Computed values

| Formula | Symmetry | Method | Result |
|---|---|---|---|
| orthorhombic Sc3 Se2 Si1 | No. 71 | PBEsol | smallest principal value of the phonon-limited resistivity tensor at room temperature 16.39 uOhm cm; electrical resistivity anisotropy ratio (max/min) 1.26; resistivity due to phonon scattering at 77 K, calculated with Ziman's formula 2.15 uOhm cm; relative temperature coefficient of the electron-phonon resistivity, d(ln ρ)/dT, at room temperature 0.386 % per K; Drude scattering time τ at room temperature 16.1 fs; Drude plasma frequency ωp from PBEsol 4.01 eV |
| monoclinic Sb2 Ta1 | No. 12 | PBEsol | smallest principal value of the phonon-limited resistivity tensor at room temperature 39.34 uOhm cm; electrical resistivity anisotropy ratio (max/min) 1.54; resistivity due to phonon scattering at 77 K, calculated with Ziman's formula 7.70 uOhm cm; relative temperature coefficient of the electron-phonon resistivity, d(ln ρ)/dT, at room temperature 0.355 % per K; Drude scattering time τ at room temperature 44.3 fs; Drude plasma frequency ωp from PBEsol 1.57 eV |
| orthorhombic Ag5 Au5 Rb2 | No. 47 | r2SCAN | smallest principal value of the phonon-limited resistivity tensor at room temperature 5.75 uOhm cm; electrical resistivity anisotropy ratio (max/min) 3.54; phonon-limited resistivity at 77 K from the Ziman formula (r2SCAN) 2.48 uOhm cm; phonon-limited (1/ρ)(dρ/dT) at room temperature from r2SCAN 0.340 % per K; Drude mean free time of electrons at room temperature from the r2SCAN functional 16.4 fs; plasma energy ħω_p (r2SCAN) 5.22 eV |